| formula | symmetry | case | theory | remark | result |
|---|---|---|---|---|---|
| a-SrTiO (atomic ratio Sr:Ti:O = 20:20:60) | - | F on the O site (F_O), site average | r2SCAN meta-GGA | the same calculation in HSE06 failed its lab check; a learned potential made the glass | trap level Et − Ev (0/+1) 3.23 eV; trap level Et − Ev (−1/0) 3.36 eV; trap level Et − Ev (−1/+1) 3.30 eV |
| Ta5Mo4Mn | P4/mmm | - | r2SCAN meta-GGA | - | hyperbolic bandwidth 0.00 eV; ⟨ε2^inter⟩ (800–2500 nm) 35 |
| NdP3O9·3H2O | P-6 | - | r2SCAN meta-GGA | - | static dielectric constant ε0 6.2 |
| Pd3InSi4 | C2/m | - | r2SCAN meta-GGA | - | D_calc 6.67 g/cm3; energy above the lowest-energy combination of other phases 115 meV/atom; atomization energy per atom 4.47 eV per atom; electronic density of states at the Fermi level N(EF) 0.23 per eV per atom |